Computed values

L10 VPt by r2SCAN+rVV10 -> volume of the conventional unit cell (Z = 1) 28.02 Å³
rhombohedral Bi2 Fe1 O6 Sc1 [No. 146] by DFT (PBEsol) -> unit-cell volume (hexagonal axes) 388.1 Å³, number of atoms in the cell 30
orthorhombic Al1 Cu1 Rh1 [No. 47] by SevenNet-0 (machine-learned potential) -> conventional cell volume 48.34 Å³, number of atoms in the cell 3, volume per atom 16.11 Å³
monoclinic Se4 Sn1 Zr1 [No. 10] by PBE+D3(BJ) -> unit-cell volume 151.0 Å³, number of formula units Z 1
monoclinic Li2 Mg1 O4 Si1 [No. 13] by DFT (r2SCAN) -> unit cell volume 130.2 Å³, number of atoms in the cell 16
Pb2Sn8Se5Te5 [Cm] by DFT-LDA -> cell volume (40 atoms) 1144 Å³
HfTaMo2 [P4/mmm] by revPBE -> unit cell volume 71.44 Å³, number of atoms in the cell 4
tetragonal Ba1 Se3 Ti1 [No. 99] by SOGGA -> unit cell volume 123.0 Å³, number of atoms in the cell 5, volume per atom 24.61 Å³
LaCuO2 [C2/m] by vdW-DF-cx -> conventional cell volume (Z = 2) 144.8 Å³
orthorhombic C2 Ge3 Si1 [No. 44] by PET-OMAD-S (machine-learned potential) -> cell volume V 182.9 Å³, number of formula units Z 2, volume per atom 15.24 Å³
rhombohedral Br6 Co1 Sn1 [No. 148] by DFT (r2SCAN) -> cell volume (hexagonal axes, Z = 3) 663.1 Å³
Sn2S2SeTe [P1] by vdW-DF3-opt1 -> volume of the conventional unit cell 153.8 Å³, number of formula units Z 1